Q: What does SOGGA give for SnPbGe3Si3 (space group Pm)?
A: The volume of the conventional unit cell (8 atoms) is 195.7 Å³.

Q: What does r²SCAN+rVV10 give for Y2PdSb2 (space group P63mc)?
A: The unit cell volume (10 atoms) is 252.3 Å³.

Q: What does DFT (PBE) give for cadmium sulfide (space group P63mc)?
A: The unit cell volume (16 atoms) is 417.5 Å³.

Task: estimate the DFT (PBEsol) result for Cu3FeY6 (space group P-6).
Answer: unit-cell volume (10 atoms) 226.5 Å³